Computed values

orthorhombic Al4IrRh5CsTe2 (No. 47) | DFT-r2SCAN | unit cell volume 246.7 Å³ | number of atoms in the cell 13 | volume per atom 18.98 Å³
tetragonal Au6CoPd (No. 139) | PET-OMat-S (machine-learned potential) | cell volume 269.9 Å³ | number of atoms in the cell 16
tetragonal La2Te (No. 139) | r2SCAN+rVV10 | cell volume V (Z = 4) 381.1 Å³
chalcopyrite MgSiAs2 | DFT (LDA) | volume of the unit cell (16 atoms) 363.2 Å³ | volume per atom 22.70 Å³